According to r²SCAN + spin-orbit coupling, C$_5$H$_7$I$_3$N$_2$ (P$\bar{1}$, no. 2) has a valence spin splitting of 0.00 meV, a valence spin splitting coefficient α of 0.00 eV Å, a conduction spin splitting of 0.00 meV and a conduction spin splitting coefficient α of 0.00 eV Å.
At the r²SCAN + spin-orbit coupling level, LiSbOS (Pca21) shows a valence spin splitting of 8 meV and a conduction spin splitting of 4 meV.
According to r²SCAN + spin-orbit coupling, Ca$_2$O(OH)$_2$ (P$\bar{3}$m1, no. 164) has a valence spin splitting of 0.00 meV, a valence spin splitting coefficient α of 0.00 eV Å, a conduction spin splitting of 0.00 meV and a conduction spin splitting coefficient α of 0.00 eV Å.
At the r²SCAN + spin-orbit coupling level, NaTlWS$_4$ (P2$_1$/m, no. 11) shows a valence spin splitting of 0.00 meV, a valence spin splitting coefficient α of 0.00 eV Å, a conduction spin splitting of 0.00 meV and a conduction spin splitting coefficient α of 0.00 eV Å.
At the r²SCAN + spin-orbit coupling level, C$_{16}$H$_{10}$Br$_2$F$_4$N$_6$O$_2$ (P$\bar{1}$, no. 2) shows a valence spin splitting of 0.00 meV, a valence spin splitting coefficient α of 0.00 eV Å, a conduction spin splitting of 0.00 meV and a conduction spin splitting coefficient α of 0.00 eV Å.
At the r²SCAN + spin-orbit coupling level, ThRb2I5Cl (I4mm, tetragonal) shows a valence spin splitting of 0.00 meV, a valence spin splitting coefficient α of 0.12 eV Å and a conduction spin splitting of 0.00 meV.
According to r²SCAN + spin-orbit coupling, BaPtO3 (P63mc) has a valence spin splitting of 0.00 meV and a conduction spin splitting of 0.00 meV.
According to r²SCAN + spin-orbit coupling, C$_9$H$_7$CrNO$_3$ (P$\bar{1}$, no. 2) has a valence spin splitting of 0.00 meV, a valence spin splitting coefficient α of 0.00 eV Å, a conduction spin splitting of 0.00 meV and a conduction spin splitting coefficient α of 0.00 eV Å.
According to r²SCAN + spin-orbit coupling, FrK$_2$Ag$_3$As$_2$ (R$\bar{3}$m, no. 166) has a valence spin splitting of 0.00 meV, a valence spin splitting coefficient α of 0.00 eV Å, a conduction spin splitting of 0.00 meV and a conduction spin splitting coefficient α of 0.00 eV Å.
At the r²SCAN + spin-orbit coupling level, SrYCuSeS$_2$ (Cmcm, no. 63) shows a valence spin splitting of 0.00 meV, a valence spin splitting coefficient α of 0.00 eV Å, a conduction spin splitting of 0.00 meV and a conduction spin splitting coefficient α of 0.00 eV Å.
At the r²SCAN + spin-orbit coupling level, Rh$_3$SBr$_7$ (P3m1, no. 156) shows a valence spin splitting of 27 meV and a conduction spin splitting of 33 meV.
According to r²SCAN + spin-orbit coupling, Ba$_5$Sn$_2$P$_6$ (Pbam, no. 55) has a valence spin splitting of 0.00 meV, a valence spin splitting coefficient α of 0.00 eV Å, a conduction spin splitting of 0.00 meV and a conduction spin splitting coefficient α of 0.00 eV Å.
At the r²SCAN + spin-orbit coupling level, AuScO2 (P63/mmc) shows a valence spin splitting of 0.00 meV, a valence spin splitting coefficient α of 0.00 eV Å, a conduction spin splitting of 0.00 meV and a conduction spin splitting coefficient α of 0.00 eV Å.
At the r²SCAN + spin-orbit coupling level, Ca$_5$PbBr$_{12}$ (C2/m, no. 12) shows a valence spin splitting of 0.00 meV, a valence spin splitting coefficient α of 0.00 eV Å, a conduction spin splitting of 0.00 meV and a conduction spin splitting coefficient α of 0.00 eV Å.
According to r²SCAN + spin-orbit coupling, Ag$_4$ZnF$_6$ (P4/mnc, no. 128) has a valence spin splitting of 0.00 meV, a valence spin splitting coefficient α of 0.00 eV Å, a conduction spin splitting of 0.00 meV and a conduction spin splitting coefficient α of 0.00 eV Å.
At the r²SCAN + spin-orbit coupling level, Cs$_2$TiTeS$_2$ (Cmcm, no. 63) shows a valence spin splitting of 0.00 meV, a valence spin splitting coefficient α of 0.00 eV Å, a conduction spin splitting of 0.00 meV and a conduction spin splitting coefficient α of 0.00 eV Å.
At the r²SCAN + spin-orbit coupling level, C$_{18}$H$_{24}$N$_4$O$_8$S$_2$ (P$\bar{1}$, no. 2) shows a valence spin splitting of 0.00 meV, a valence spin splitting coefficient α of 0.00 eV Å, a conduction spin splitting of 0.00 meV and a conduction spin splitting coefficient α of 0.00 eV Å.
At the r²SCAN + spin-orbit coupling level, Tl$_2$PtTe$_3$O$_{12}$ (R$\bar{3}$m, no. 166) shows a valence spin splitting of 0.00 meV, a valence spin splitting coefficient α of 0.00 eV Å, a conduction spin splitting of 0.00 meV and a conduction spin splitting coefficient α of 0.00 eV Å.
At the r²SCAN + spin-orbit coupling level, SeO2 (P212121) shows a valence spin splitting of 13 meV and a conduction spin splitting of 82 meV.
According to r²SCAN + spin-orbit coupling, BaTaVO$_6$ (P3, no. 143) has a valence spin splitting of 9 meV, a valence spin splitting coefficient α of 0.15 eV Å and a conduction spin splitting of 3 meV.
At the r²SCAN + spin-orbit coupling level, YNb3(PO4)6 (R3) shows a valence spin splitting of 13 meV, a valence spin splitting coefficient α of 0.14 eV Å, a conduction spin splitting of 24 meV and a conduction spin splitting coefficient α of 0.25 eV Å.
At the r²SCAN + spin-orbit coupling level, Sn2SeS3 (Cm) shows a valence spin splitting of 0.00 meV, a valence spin splitting coefficient α of 0.07 eV Å and a conduction spin splitting of 4 meV.
According to r²SCAN + spin-orbit coupling, C$_8$H$_8$Br$_2$F$_2$ (P2$_1$/c, no. 14) has a valence spin splitting of 0.00 meV, a valence spin splitting coefficient α of 0.00 eV Å, a conduction spin splitting of 0.00 meV and a conduction spin splitting coefficient α of 0.00 eV Å.
At the r²SCAN + spin-orbit coupling level, CeMgPN (R-3m) shows a valence spin splitting of 0.00 meV, a valence spin splitting coefficient α of 0.00 eV Å, a conduction spin splitting of 0.00 meV and a conduction spin splitting coefficient α of 0.00 eV Å.